Computed values

- AlIr2Y2 (space group C2/c): r2SCAN wavelength of the reflectance dip 540 nm, dip reflectivity R_dip 43 %
- RuSrN3 (space group P2/m): r2SCAN wavelength of the reflectance dip 630 nm, dip reflectivity R_dip 41 %
- ZrTaSe4 (space group C2/m): r²SCAN+rVV10 wavelength of the reflectance dip 400 nm, dip reflectivity R_dip 20 %
- Ca2Fe2O7 (space group Fd-3m): r²SCAN+U wavelength of the reflectance dip 700 nm, dip reflectivity R_dip 36 %
- GaAu5Ca6 (space group Immm): r2SCAN wavelength of the reflectance dip 470 nm, dip reflectivity R_dip 29 %
- In4Au3Ca2Si2 (space group Cmmm): r2SCAN wavelength of the reflectance dip 560 nm, dip reflectivity R_dip 54 %
- In9Cu2Ca3 (space group Immm): r2SCAN wavelength of the reflectance dip 600 nm, dip reflectivity R_dip 62 %
- Ce2PS (space group I41/amd): r2SCAN wavelength of the reflectance dip 720 nm, dip reflectivity R_dip 18 %
- Ga2Pt2LaCa (space group P-3m1): r2SCAN wavelength of the reflectance dip 420 nm, dip reflectivity R_dip 35 %
- AgCu4Sr2Sb3 (space group P-4m2): r2SCAN wavelength of the reflectance dip 530 nm, dip reflectivity R_dip 40 %
- ZnCu4Y5 (space group P4/mmm): r2SCAN wavelength of the reflectance dip 420 nm, dip reflectivity R_dip 33 %
- Ni2HfSi (space group P63/mmc): r2SCAN wavelength of the reflectance dip 610 nm, dip reflectivity R_dip 39 %
- UNI (space group P4/nmm): r²SCAN+rVV10 wavelength of the reflectance dip 560 nm, dip reflectivity R_dip 17 %
- Ga2Cu3Y (space group P63/mmc): r2SCAN wavelength of the reflectance dip 410 nm, dip reflectivity R_dip 39 %
- YPtZn (space group Cmcm): r2SCAN wavelength of the reflectance dip 420 nm, dip reflectivity R_dip 34 %
- Pt2Y6Te3Se (space group C2/m): r²SCAN+rVV10 wavelength of the reflectance dip 730 nm, dip reflectivity R_dip 17 %
- AlTaZrC (space group P-3m1): r2SCAN wavelength of the reflectance dip 540 nm, dip reflectivity R_dip 43 %
- Pt4Ti3 (space group R-3): r2SCAN wavelength of the reflectance dip 410 nm, dip reflectivity R_dip 49 %
- In2Ir3La5 (space group I213): r2SCAN wavelength of the reflectance dip 630 nm, dip reflectivity R_dip 43 %
- Mn2NiAl (space group F-43m): r2SCAN wavelength of the reflectance dip 520 nm, dip reflectivity R_dip 43 %
- Zr4Pd7Ga6 (space group Im-3m): r2SCAN wavelength of the reflectance dip 560 nm, dip reflectivity R_dip 44 %
- Mg3Zn9Al2 (space group Immm): r2SCAN wavelength of the reflectance dip 690 nm, dip reflectivity R_dip 70 %
- Ca2AgGa4Al3 (space group P-4m2): r2SCAN wavelength of the reflectance dip 570 nm, dip reflectivity R_dip 53 %
- CoErGe2 (space group Cmcm): r2SCAN wavelength of the reflectance dip 520 nm, dip reflectivity R_dip 37 %